First-principles data

Crystal; Space group; Method; Remark; Total magnetic moment per formula unit [μB]
ZrNiGe2; Pbam; r2SCAN; -; 0.00
Mg3HfNi8Ga4; Pm-3m; r2SCAN; -; 0.00
praseodymium oxybromide; No. 129; PBE; "doubtful: the run may have ended in a false, metastable or unconverged electronic or spin state; other calculations of this phase find no net moment"; 2.00
CrRh2Sn; No. 225; vdW-DF-cx; -; 3.89